{"formula": "Dy₂NiAs₂", "sg": "P6₃/mmc", "xc": "HSE06 hybrid DFT", "thermopower of the undoped material at 300 K assuming DOS-proportional scattering [μV/K]": 15, "thermopower of the undoped material at 600 K assuming DOS-proportional scattering [μV/K]": 13, "thermopower of the undoped material at 900 K assuming DOS-proportional scattering [μV/K]": 15}
{"formula": "SrAgScTe₃", "sg": "P2₁/m", "xc": "r2SCAN + spin-orbit coupling", "remark": "The undoped crystal's own electrons and holes change the coefficient by 10 μV/K or more up to 10¹⁸ per cm³ at 600 K and up to 10¹⁹ at 900 K, and the second set's often at heavier doping and lower temperature too. Those values hang on the gap, and on giving electrons and holes the same relaxation time. r2SCAN usually makes a gap too narrow. HSE06 gives these bands a gap of 0.81 eV", "thermopower of the undoped material at 300 K assuming DOS-proportional scattering [μV/K]": 286, "thermopower of the undoped material at 600 K assuming DOS-proportional scattering [μV/K]": 80}
{"formula": "AlTe", "sg": "P63/mmc", "xc": "HSE06 + spin-orbit coupling", "thermopower of the undoped material at 900 K assuming DOS-proportional scattering [μV/K]": 505}
{"formula": "MgIn₂Se₄", "sg": "R3̄m", "xc": "r2SCAN + spin-orbit coupling", "remark": "The undoped crystal's own electrons and holes change the coefficient by 10 μV/K or more up to 10¹⁹ per cm³ at 900 K, and the second set's often at heavier doping and lower temperature too. Those values, of which some even have their sign reversed, hang on the gap, and on giving electrons and holes the same relaxation time. r2SCAN usually makes a gap too narrow. HSE06 gives these bands a gap of 1.17 eV", "thermopower of the undoped material at 600 K assuming DOS-proportional scattering [μV/K]": -620, "thermopower of the undoped material at 900 K assuming DOS-proportional scattering [μV/K]": -404}